With r2SCAN, we obtain for β-strontium aluminate (P6₃, hexagonal) an electron Fröhlich coupling constant of 3.23, a stabilisation energy of the electron polaron of 157 meV, an electron polaron mass of 0.86 m_0, a Fröhlich coupling constant α for holes of 9.41 and an average LO phonon energy of 46 meV.

Calculations on rhombohedral V₂Fe₃Ge₂ (R3m, rhombohedral) with r2SCAN yield an electron Fröhlich coupling constant of 0.217, a stabilisation energy of the electron polaron of 10 meV, an electron polaron mass of 0.58 m_0, a Fröhlich coupling constant α for holes of 0.388, a hole polaron stabilization energy of 18 meV and an effective mass of the hole polaron of 2.0 m_0.

With r2SCAN, we obtain for monoclinic Ba₂GeSi₃O₁₀ (P2₁, monoclinic) an electron Fröhlich coupling constant of 3.29, a stabilisation energy of the electron polaron of 158 meV, an electron polaron mass of 1.0 m_0 and an average LO phonon energy of 46 meV.

With r²SCAN+rVV10 and r²SCAN, we obtain for monoclinic ZrMo₂O₈ (zirconium molybdate) (C2/m, monoclinic) an electron Fröhlich coupling constant of 2.83, a stabilisation energy of the electron polaron of 200 meV, an electron polaron mass of 2.0 m_0, a Fröhlich coupling constant α for holes of 4.17, a hole polaron stabilization energy of 309 meV and an effective mass of the hole polaron of 7.3 m_0.

Calculations on Ba2PN3 (P-1) with r2SCAN yield an electron Fröhlich coupling constant of 2.45, a stabilisation energy of the electron polaron of 112 meV, an electron polaron mass of 1.2 m_0 and an average LO phonon energy of 45 meV.

Calculations on orthorhombic BiSbS₃ (Pnma, orthorhombic) with r²SCAN+rVV10 and r²SCAN yield an electron Fröhlich coupling constant of 0.949, a stabilisation energy of the electron polaron of 25 meV, an electron polaron mass of 0.38 m_0, a Fröhlich coupling constant α for holes of 2.14, a hole polaron stabilization energy of 57 meV and an effective mass of the hole polaron of 2.6 m_0.

Calculations on SnGe2Se3 (P3m1) with r²SCAN+rVV10 and r²SCAN yield an electron Fröhlich coupling constant of 0.324, a stabilisation energy of the electron polaron of 6.4 meV, an electron polaron mass of 0.25 m_0 and an average LO phonon energy of 20 meV.

With r2SCAN, we obtain for monoclinic Sr₂Sc₂O₅ (C2/m, monoclinic) an electron Fröhlich coupling constant of 2.71, a stabilisation energy of the electron polaron of 188 meV, an electron polaron mass of 1.6 m_0, a Fröhlich coupling constant α for holes of 4.04, a hole polaron stabilization energy of 285 meV and an average LO phonon energy of 66 meV.

Calculations on MgIn2O4 (P4122) with r2SCAN yield an electron Fröhlich coupling constant of 1.09, a stabilisation energy of the electron polaron of 75 meV, an electron polaron mass of 0.30 m_0 and an average LO phonon energy of 68 meV.

Calculations on trigonal LaTiSbO₆ (P312, trigonal) with r2SCAN yield an electron Fröhlich coupling constant of 3.16, a stabilisation energy of the electron polaron of 212 meV, an electron polaron mass of 2.3 m_0 and an average LO phonon energy of 65 meV.

With r²SCAN+rVV10 and r²SCAN, we obtain for rhombohedral Ba₂NCl (R3̄m, rhombohedral) an electron Fröhlich coupling constant of 2.59, a stabilisation energy of the electron polaron of 106 meV, an electron polaron mass of 0.99 m_0, a Fröhlich coupling constant α for holes of 4.93, a hole polaron stabilization energy of 208 meV and an average LO phonon energy of 39 meV.

With r2SCAN, we obtain for monoclinic RbCO₂N₄ (C2/c, monoclinic) an electron Fröhlich coupling constant of 15.3 and an average LO phonon energy of 23 meV.